## La2Si3 (Imm2)
r2SCAN-L results
unit cell volume: 249.5 Å³
number of formula units Z: 2

## Rb2NbSeBr5 (I4mm)
DFT-r2SCAN results
unit cell volume: 598.6 Å³
number of formula units Z: 2
volume per atom: 33.26 Å³

## TaIr3Al2 (Pmma)
DFT-r2SCAN results
unit cell volume: 175.2 Å³
number of formula units Z: 2
volume per atom: 14.60 Å³

## MgAlInS4 (Imma)
RPBE results
unit cell volume (Z = 4): 613.1 Å³

## HgPbSe2 (P3m1)
WC results
unit cell volume (4 atoms): 133.4 Å³

## Mg2CdCl6 (C2/m)
PET-OMAD-S+D3(BJ) (machine-learned potential) results
unit cell volume: 392.4 Å³
number of atoms in the cell: 18

## Sc3MgFe2Si4 (Cm)
DFT-r2SCAN results
unit cell volume (Z = 2): 326.6 Å³

## ordered CaHf0.5Zr0.5N2 (P2/m)
DFT-r2SCAN results
unit cell volume (8 atoms): 105.0 Å³

## ordered Zn0.75Cd0.25Te0.25Se0.75 (R3m)
PET-OMAD-S (machine-learned potential) results
unit cell volume (hexagonal axes): 603.1 Å³
number of atoms in the cell: 24

## Sn4HgPbS2Te4 (Cm)
PET-OMat-S (machine-learned potential) results
unit cell volume: 768.7 Å³
number of atoms in the cell: 24

## Rb2LiAuH6 (I4/mmm)
DFT-r2SCAN results
unit cell volume: 319.9 Å³
number of formula units Z: 2

## lanthanum nickel carbide (LaNiC2) (Amm2)
r2SCAN+rVV10 results
unit cell volume: 110.2 Å³
number of formula units Z: 2

## Ru3Ga2Al (Cmmm)
r2SCAN+SOC results
unit cell volume: 160.8 Å³
number of atoms in the cell: 12

## La2PtAuGa4Al8 (I4/mmm)
DFT-r2SCAN results
unit cell volume: 612.4 Å³
number of formula units Z: 2

## YScPb (I4/mmm)
PET-OMAD-S (machine-learned potential) results
unit cell volume (12 atoms): 316.3 Å³

## silver iodate (AgIO3) (P213)
DFT-r2SCAN results
unit cell volume (20 atoms): 326.8 Å³
volume per atom: 16.34 Å³

## TaMo2 (I4/mmm)
DFT-PBEsol results
unit cell volume: 96.05 Å³
number of atoms in the cell: 6
volume per atom: 16.01 Å³

## Rb2CaMgSb2 (P-4m2)
PET-OMat-S (machine-learned potential) results
unit cell volume (6 atoms): 228.6 Å³

## Ca16AlMo15O48 (P-1)
r2SCAN+U results
unit cell volume: 950.4 Å³
number of atoms in the cell: 80

## chromium selenide bromide (CrSeBr) (Pmmn)
r2SCAN+rVV10 results
unit cell volume (Z = 2): 141.7 Å³

## ordered In0.25Ga0.5Al0.25P (I-4)
GFN1-xTB (tight binding) results
unit cell volume (16 atoms): 365.3 Å³
volume per atom: 22.83 Å³

## PdCrO2 (C2/m)
SevenNet-l3i5 (machine-learned potential) results
unit cell volume (Z = 2): 94.79 Å³

## NaIn (Fd-3m)
DFT-r2SCAN results
unit cell volume: 392.6 Å³
number of formula units Z: 8
volume per atom: 24.54 Å³

## Rb4Ge(P2Se6)2 (Pca21)
rev-vdW-DF2 results
unit cell volume (Z = 4): 2496 Å³